Compound & Space group & Functional & Result \\
\hline
tetragonal Pd5HfSb & P4/mmm, no. 123 & r²SCAN & shear modulus 50.4 GPa; Young's modulus 136 GPa; Poisson ratio 0.35; density 11.4 g/cm³; hydrostatic bulk modulus 155 GPa; universal anisotropy index 0.58 \\
orthorhombic Fe2Dy3Si3 & Cmcm, no. 63 & r²SCAN & shear modulus 62 GPa \\